Calculated properties

formula; symmetry; functional; computed band gap [eV]
MnBO3; #15; r2SCAN+U; 0.5
Ni6Zn2C; Fm-3m; HSE06; 0.0
Ca2ZnOsO6; P21/c; r2SCAN; 0.0
NaLaCd2O4; #139; r2SCAN; 0.9
AgW(PO4)2; #12; HSE06; 1.7
Rh2CrAl; Fm-3m; r2SCAN; 0.0
ZnInGaTe2S2; #1; SOGGA; 1.0
CaCd4; Immm; r2SCAN; 0.0